{"formula": "C14H18MgO", "sg": "C2/c", "xc": "r²SCAN+rVV10", "mean electron mass [m_e]": 2.50}
{"formula": "copper gallium oxide", "sg": "Pna21", "xc": "DFT (r2SCAN)", "mean electron mass [m_e]": 0.76}
{"formula": "B2S2O9", "sg": "C2", "xc": "mTASK", "mean electron mass [m_e]": 0.92}
{"formula": "SrPtGeO6", "sg": "P-31c", "xc": "DFT (r2SCAN)", "mean electron mass [m_e]": 13.00}